Calculated properties

orthorhombic Co1 Nb1 Ni1 Rh1 [#47] by r²SCAN => cell volume per atom 12.9 Å3/atom